{"compound": "Fe8Ga", "space_group": "No. 139", "method": "Meep, on r2SCAN", "dense L/S contrast of the mask [%]": 96.3, "mask's best-focus shift between two pitches [nm]": 8.3}